Computed values

[r²SCAN] CaZn₁₂ (I4/mmm): average QTAIM atomic volume of Ca = 13.7 Å³, average QTAIM atomic volume of Zn = 15.5 Å³
[r²SCAN] HgAu₂F₈ (P4/mcc): calculated band gap = 2.11 eV
[phonons alone in r²SCAN, at 300 K] NdCd₆ (P4/mmm): r2SCAN electron mean free path at 300 K = 3.2 nm
[r²SCAN] KMgP₃O₉ (R3): in-plane (ab) hole effective mass = 17 m_0, hole eff. mass (c direction) = 34 m_0
[r²SCAN] Ba5Y (P4/mmm): average QTAIM atomic volume of Ba = 58.7 Å³, average QTAIM atomic volume of Y = 64.2 Å³
[a learned potential] glassy Si₀.₇₁La₀.₂₁Ti₀.₀₈O₁.₉: density (d) = 3.156 g/cc, atomic density = 66.085 atoms/nm³, mean coordination of the cations = 4.637
[EAM (force field)] Ti₆PdPt (Pm-3), (110) plane strained biaxially by +1.5%: lowest optical phonon frequency at Γ (imaginary shown as negative) = 72.03 cm⁻¹
[r²SCAN] Mg₂PdGa (P6₃/mmc): reflectance (λ = 450 nm) = 47 %, reflectance (λ = 550 nm) = 63 %, reflectance (λ = 633 nm) = 63 %, reflectance (λ = 650 nm) = 62 %
[PBEsol+DMFT] V₅Mn₆Ge (Cmmm): largest local d moment surviving at long times in the paramagnet = 0.449 μ_B, max. instantaneous d moment = 2.086 μ_B, effective mass enhancement = 1.556
[r²SCAN] Ba₄MgRe₂O₁₂ (R3m): volume = 14.3 Å³/atom
[r²SCAN+rVV10 shifted to the HSE06 gap] Tl₂PmSmSe₄ (P2/m): refractive index at 589 nm for light polarized along b = 2.98, refractive index n_a at 589 nm = 2.98, refractive index at 589 nm normal to the ab plane = 3.05
[r²SCAN+rVV10] Ba₂MnScSe₅ (Cmc2₁): spontaneous magnetization = 0.19 T, degree of spin polarisation at the Fermi energy = 100 %
[r²SCAN with HSE06 band edges] ZnGaAsS (R3m), S vacancy, in the growth that favours it most (remark: further charges may be stable): formation energy with the Fermi level at midgap = 1.69 eV
[BLYP] BiVO₂(SeO₃)₂ (P2₁/c) (remark: it relaxed far from the starting structure): formation energy = -1.34 eV/atom
[r²SCAN+U] Ra2CuWO6 (I4/mmm): Néel temperature T_N = 41 K, mean-field estimate of the ordering temperature = 87 K, θ_CW = -87 K, magnon bandwidth = 45 meV, maximum magnon propagation speed = 38 km/s
[r²SCAN] PaFe₂Ga (Fm-3m): total magnetic moment per atom = 1.01 μB/atom